Calculated properties

Sr2LaCoMnO7 in Cm
functional: r²SCAN+U
S_vib(50 K): 17 J/(mol K)
S_vib(100 K): 68 J/(mol K)
S_vib(200 K): 181 J/(mol K)
S_vib(298 K): 274 J/(mol K)
S_vib(600 K): 463 J/(mol K)
S_vib(1000 K): 612 J/(mol K)

Ca2Pt6Ge in C2/m
functional: DFT (r2SCAN)
convex hull distance ΔE_hull: 19 meV/atom
energy of cohesion: 5.49 eV/atom
electronic density of states at the Fermi level N(E_F): 0.33 per eV per atom
Sommerfeld constant without mass enhancement: 7.02 mJ/(mol K²)
mass density: 13.55 g cm⁻³
ΔH_f (incl. SOC): -0.771 eV/atom

Zr3Ni8Ga in R3m
functional: DFT (r2SCAN)
convex hull distance ΔE_hull: 65 meV/atom
energy of cohesion: 5.19 eV/atom
electronic density of states at the Fermi level N(E_F): 0.66 per eV per atom
Sommerfeld constant without mass enhancement: 18.6 mJ/(mol K²)
mass density: 8.47 g cm⁻³

GaAlCr2O6 in R3
functional: r²SCAN+U
isochoric heat capacity C_V at T = 50 K: 8 J/(mol K)
isochoric heat capacity C_V at T = 100 K: 43 J/(mol K)
isochoric heat capacity C_V at T = 200 K: 123 J/(mol K)
isochoric heat capacity C_V at T = 298 K: 173 J/(mol K)
isochoric heat capacity C_V at T = 600 K: 226 J/(mol K)
isochoric heat capacity C_V at T = 1000 K: 240 J/(mol K)

Lu2Zn2O5 in C2/m
functional: PET-MAD, harmonic, on a structure that the potential relaxed and DFT didn't
upper-to-lower edge frequency ratio of the lowest phonon band gap (machine-learning potential, 1 if no gap): 1
zero-point energy from a machine-learned potential: 55.9 meV/atom
vibrational entropy at 298 K by a learned potential: 211.5 J/(mol K)

SnNi2Se3 in P-3m1
functional: PBEsol+DMFT
Sommerfeld coefficient γ: 13.284 mJ/(mol K²)

RhPt2B in Pmmn
functional: DFT (r2SCAN)
convex hull distance ΔE_hull: 73 meV/atom
energy of cohesion: 5.96 eV/atom
electronic density of states at the Fermi level N(E_F): 0.61 per eV per atom
Sommerfeld constant without mass enhancement: 5.76 mJ/(mol K²)
mass density: 16.01 g cm⁻³
ΔH_f (incl. SOC): -0.191 eV/atom

BaSb2O4 in C2/m
functional: r²SCAN+rVV10
S_vib(50 K): 26.6 J/(mol K)
S_vib(100 K): 67.9 J/(mol K)
S_vib(200 K): 139.3 J/(mol K)
S_vib(298 K): 192.5 J/(mol K)
S_vib(600 K): 302.4 J/(mol K)
S_vib(1000 K): 388.5 J/(mol K)

Ca3Pd2In2 in Pbcm
functional: DFT (r2SCAN)
convex hull distance ΔE_hull: 0.0 meV/atom
energy of cohesion: 3.47 eV/atom
electronic density of states at the Fermi level N(E_F): 0.42 per eV per atom
Sommerfeld constant without mass enhancement: 6.93 mJ/(mol K²)
mass density: 5.32 g cm⁻³

Ba4Ir3RhSb4F4 in I-42m
functional: PBEsol+DMFT
Sommerfeld coefficient γ: 17.89 mJ/(mol K²)

Ba2CoAgC in P4/mmm
functional: PBEsol+DMFT
Sommerfeld coefficient γ: 20.160 mJ/(mol K²)

La2AsS in P4/mmm
functional: PET-OMAD-S (machine-learned potential)
S(298.15 K): 156.72 J/(mol K)

MnFe2Ru in F-43m
functional: DFT (r2SCAN)
convex hull distance ΔE_hull: 120 meV/atom
energy of cohesion: 4.65 eV/atom
electronic density of states at the Fermi level N(E_F): 0.71 per eV per atom
Sommerfeld constant without mass enhancement: 6.72 mJ/(mol K²)
mass density: 8.65 g cm⁻³

LaRuSi in P4/nmm
functional: DFT (PBEsol)
frequency of the lowest Γ-point optical mode (negative values denote imaginary frequencies): 98.76 cm-1
average linear CTE at room temperature: 6.116 ×10⁻⁶ K⁻¹
Grüneisen parameter at room temperature: 0.703
constant-pressure heat capacity at room temperature: 70.11 J/(mol K)
S(298.15 K): 96.96 J/(mol K)

RbBiTe2 in R-3m
functional: r²SCAN+rVV10
isochoric heat capacity C_V at T = 50 K: 66.0 J/(mol K)
isochoric heat capacity C_V at T = 100 K: 88.8 J/(mol K)
isochoric heat capacity C_V at T = 200 K: 96.8 J/(mol K)
isochoric heat capacity C_V at T = 298 K: 98.4 J/(mol K)
isochoric heat capacity C_V at T = 600 K: 99.6 J/(mol K)
isochoric heat capacity C_V at T = 1000 K: 99.6 J/(mol K)

BaLa5S6 in C2/m
functional: r²SCAN+rVV10
convex hull distance ΔE_hull: 31 meV/atom
energy of cohesion: 5.92 eV/atom
electronic density of states at the Fermi level N(E_F): 0.48 per eV per atom
Sommerfeld constant without mass enhancement: 13.6 mJ/(mol K²)
mass density: 5.42 g cm⁻³

Mn4FeNi15 in P4/mmm
functional: DFT (r2SCAN)
convex hull distance ΔE_hull: 0.0 meV/atom
energy of cohesion: 4.56 eV/atom
electronic density of states at the Fermi level N(E_F): 0.41 per eV per atom
Sommerfeld constant without mass enhancement: 19.4 mJ/(mol K²)
mass density: 8.64 g cm⁻³

Ra4CmIr3O12 in C2/m
functional: DFT (r2SCAN)
convex hull distance ΔE_hull: 0.0 meV/atom
energy of cohesion: 5.39 eV/atom
electronic density of states at the Fermi level N(E_F): 0.30 per eV per atom
Sommerfeld constant without mass enhancement: 0.85 ×10⁻⁴ k_B/K per atom
mass density: 10.31 g cm⁻³
M_tot: 0.00 μB per formula unit

Hf2CoNi6, (001)-cut slab, slab thickness of about 12 Å, indexed in the ordered cell, Ni atoms nearest the surface replaced with Ru
functional: PBEsol+DMFT
Sommerfeld coefficient γ: 27.783 mJ/(mol K²)

sodalite-type Sr4Al6O12S
functional: DFT (r2SCAN)
S_vib(50 K): 48 J/(mol K)
S_vib(100 K): 143 J/(mol K)
S_vib(200 K): 320 J/(mol K)
S_vib(298 K): 469 J/(mol K)
S_vib(600 K): 798 J/(mol K)
S_vib(1000 K): 1072 J/(mol K)

CoCu3Ga6 in P3m1
functional: DFT (r2SCAN)
convex hull distance ΔE_hull: 19 meV/atom
energy of cohesion: 3.47 eV/atom
electronic density of states at the Fermi level N(E_F): 0.22 per eV per atom
Sommerfeld constant without mass enhancement: 5.3 mJ/(mol K²)
mass density: 7.73 g cm⁻³

Fe8InGaAl6 in Fmmm
functional: PBEsol+DMFT
Sommerfeld coefficient γ: 103.41 mJ/(mol K²)

Sr2ZnAl3 in Cm
functional: DFT (r2SCAN)
convex hull distance ΔE_hull: 13 meV/atom
energy of cohesion: 2.93 eV/atom
electronic density of states at the Fermi level N(E_F): 0.37 per eV per atom
Sommerfeld constant without mass enhancement: 5.28 mJ/(mol K²)
mass density: 3.61 g cm⁻³

Ba7AgSb2O2 in I4/mmm
functional: r²SCAN+rVV10
convex hull distance ΔE_hull: 41 meV/atom
energy of cohesion: 4.03 eV/atom
electronic density of states at the Fermi level N(E_F): 0.16 per eV per atom
Sommerfeld constant without mass enhancement: 4.6 mJ/(mol K²)
mass density: 5.44 g cm⁻³
ΔH_f (incl. SOC): -1.530 eV/atom